1. tetragonal HfVNiRh$_{5}$ [No. 123], element: Ni: r2SCAN mean Ni 2p3/2 core-level shift due to screening -0.49 eV